| Formula | Symmetry | Theory | Result |
|---|---|---|---|
| C$_5$H$_3$N$_2$S$_2$ | P2$_1$, monoclinic | r2SCAN+rVV10 | ∂E$_g$/∂p -164 meV/GPa; calculated band gap volume deformation potential 2.31 eV; calculated volume deformation potential of the minimum direct band gap 2.02 eV; relative change in magnetic moment per unit volumetric strain, (dM/M)/(dV/V) 2.30; bulk modulus under hydrostatic loading 14.1 GPa |
| Ca$_6$Ge$_2$O | P2$_1$/c, monoclinic | DFT (r2SCAN) | ∂E$_g$/∂p -2.5 meV/GPa; calculated band gap volume deformation potential 0.09 eV; calculated volume deformation potential of the minimum direct band gap -3.81 eV; bulk modulus under hydrostatic loading 34.2 GPa |
| FeAsP | P2$_1$/c, monoclinic | DFT (r2SCAN) | ∂E$_g$/∂p 2.8 meV/GPa; calculated band gap volume deformation potential -0.47 eV; calculated volume deformation potential of the minimum direct band gap -1.43 eV; bulk modulus under hydrostatic loading 165 GPa |
| TaBiO$_4$ | Pnc2, orthorhombic | DFT (r2SCAN) | ∂E$_g$/∂p -38.7 meV/GPa; calculated band gap volume deformation potential 4.00 eV; bulk modulus under hydrostatic loading 103 GPa |
| CoBa$_3$O$_5$ | I4/mcm, tetragonal | r2SCAN+U | ∂E$_g$/∂p -26.5 meV/GPa; calculated band gap volume deformation potential 2.05 eV; calculated volume deformation potential of the minimum direct band gap 2.05 eV; relative change in magnetic moment per unit volumetric strain, (dM/M)/(dV/V) 0.06; bulk modulus under hydrostatic loading 77.3 GPa |